Simulation summary

Tl4OBr2 (P21/m)
functional: r2SCAN, averaged at 300 K
mean hole mass: 0.62 mₑ

ZnTe, doped with 10^16.9 cm⁻³ Ag, grown at 520 °C with anion share 1
functional: r2SCAN
log10 of the holes per cm³: 18.07
acceptor level: 0.0702 eV
supersaturation: -0.689 eV